Cu$_2$CeCs$_2$Se$_4$ (space group C2/m) by r2SCAN+rVV10 → energy above the convex hull 0.0 meV per atom, atomization energy per atom 4.07 eV/atom, density ρ 5.66 g/cm³
6H-rubidium trichloromanganate by r2SCAN+U+rVV10 → energy above the convex hull 0.0 meV per atom, density ρ 3.16 g/cm³ [experiment: density 3.11 g/cm³ (hexagonal, single crystal)]
Sr6Bi2Ga12O27 (space group R3) by r2SCAN → energy above the convex hull 0.0 meV per atom, atomization energy per atom 5.03 eV/atom, density ρ 5.33 g/cm³, E$_{form}$ (SOC) -2.330 eV/atom
ErHo$_2$Li$_3$Se$_6$ (space group C2/m) by r2SCAN (remark: 4f levels left out) → energy above the convex hull 0.0 meV per atom, density ρ 6.02 g/cm³